As measured, GaInO3 (β-Ga2O3 type, C2/m) has a band gap of 3.3 eV (approximate).
Task: estimate the PBE0@PBE result for GaInO3 (R-3).
Answer: calculated smallest direct gap 4.231 eV

Q: What does PBEsol+D3 give for Sb4Se3Te3 (010) (C2/m) (thickness t = 6.2 Å)?
A: The calculated smallest direct gap is 0.200 eV.

Task: estimate the HSE06 result for half-Heusler LiAlSi (under 7.5 GPa).
Answer: calculated smallest direct gap 2.345 eV

In experiments on CaO (NaCl type, Fm-3m) at ambient pressure, the smallest direct gap is 6.88 eV (single crystal, 2 K, direct gap at X point).
Task: estimate the r²SCAN result for rocksalt quicklime (under 20 GPa).
Answer: calculated smallest direct gap 4.473 eV